First-principles data

crystal & symmetry & theory & unit-cell volume (Z = 4) [Å³] \\
\hline
Na$_2$In$_2$Te$_3$ & C2/m & DFT-r2SCAN & 940.8 \\